Computed values

r2SCAN gives ScSeH in P-6m2 (same cell size and shape as ScSH) a ⟨dNN⟩ of 2.244 angstrom and a mean distance d_avg of the 12 nearest atoms from the Se site of 2.685 angstrom.

r2SCAN gives columbite-type Nb2CaO6 an average Bader charge of Ca of 1.65 e, an average Bader charge of Nb of 2.84 e and an average Bader charge of O of -1.22 e.

r²SCAN+rVV10 gives P63/mmc NiSb(10-11) on Fm-3m Pt(100) a work of separation per unit area of 3.96 J m⁻², a closest atomic contact across the interface of 2.51 angstrom and a contact potential difference Φ(NiSb) − Φ(Pt) of -1.43 eV.

HSE06+D3(BJ) predicts that Nb2Se in P4/nmm (-1% equibiaxial strain in (001)) has a calculated band-gap energy of 0.00 eV.